Calculated properties

| Crystal | Space group | Method | Result |
|---|---|---|---|
| Co2NiCu | P2/m | EAM (force field) | volume of the unit cell 44.93 Å³; number of atoms in the cell 4 |
| ordered In0.5Al0.5Te | I4/mcm | DFT (r2SCAN) | unit cell volume (16 atoms) 514.7 Å³; volume per atom 32.17 Å³ |
| TiCuGa2 | P4/mmm | DFT (LDA) | unit cell volume (4 atoms) 54.39 Å³ |
| NaVF4 | P2_1/c | hybrid DFT (HSE06) | unit cell volume 316.0 Å³; number of formula units Z 4 |
| Ce5Hf2O12 | C2/m | DFT (r2SCAN) | unit cell volume 575.3 Å³; number of formula units Z 2 |
| rock-salt ScSe | Fm-3m | MACE-MPA-0 (machine-learned potential) | cell volume V 162.7 Å³; number of atoms in the cell 8 |
| HfTiN2 | P4/nmm | DFT-PBE | unit-cell volume 86.24 Å³; number of formula units Z 2 |
| TaSi2 | Cmcm | r2SCAN+rVV10 | unit cell volume 177.7 Å³; number of formula units Z 4 |
| 1T-HfSe2 | P-3m1 | DFT (r2SCAN) | cell volume (3 atoms) 79.35 Å³ |
| HfMn2 | P6_3/mmc | DFT (r2SCAN) | cell volume (12 atoms) 190.1 Å³ |
| AlRu | P4/mmm | hybrid DFT (HSE06) | unit-cell volume 26.27 Å³; number of formula units Z 1 |
| ordered Hf0.5Zr0.5O2 | P-4m2 | BLYP | unit cell volume (6 atoms) 71.49 Å³ |
| wurtzite CdSe | P63mc | AM05 | unit cell volume (Z = 2) 114.2 Å³ |
| KRbMg3GeP4 | P2 | PBEsol+D3(BJ) | conventional cell volume (Z = 1) 229.3 Å³ |
| rock-salt ScSb | Fm-3m | DFT-PBE | unit-cell volume 204.4 Å³; number of formula units Z 4 |
| Sr2Cu4InGa3 | P-4m2 | DFT (r2SCAN) | volume of the conventional unit cell 195.7 Å³; number of formula units Z 1 |
| Mg2SSe | R-3m | PET-OMAD-S (machine-learned potential) | cell volume V (hexagonal axes) 225.1 Å³; number of formula units Z 3 |
| Ca3ScPd12Ge2 | P2_1/m | DFT (r2SCAN) | cell volume V (72 atoms) 1268 Å³ |
| Ta2TiSi6 | C222 | DFT-PBE | cell volume 261.8 Å³; number of formula units Z 2 |
| SrW6O18 | P6/mmm | PET-MAD-S 1.6 (machine-learned potential) | unit cell volume 359.7 Å³; number of atoms in the cell 25 |
| ordered WTaS1.5Te0.5Se2 | P3m1 | rVV10 | unit cell volume 259.8 Å³; number of atoms in the cell 12 |
| ordered BiTe0.5Se0.5 | P3m1 | rev-vdW-DF2 | volume of the conventional unit cell 387.9 Å³; number of atoms in the cell 12; volume per atom 32.33 Å³ |
| Ti2TaBi | P4/mmm | DFT-PBEsol | volume of the conventional unit cell 73.42 Å³; number of formula units Z 1 |
| ThRu3C | Pm-3m | DFT (r2SCAN) | unit-cell volume (Z = 1) 74.60 Å³ |